crystal  space group  method  n (E ∥ b, λ = 589 nm)  n (λ = 589 nm, E at 63° to a)  589 nm refractive index for polarization 25° off the c-axis
Ag2Mo3Te3O16  C2  r2SCAN shifted to the HSE06 gap  2.25  2.29  2.36